r²SCAN run on RuCu4 (R-3m, No. 166) finished: unit-cell volume (hexagonal axes, 15 atoms) = 180.8 Å³, volume per atom = 12.05 Å³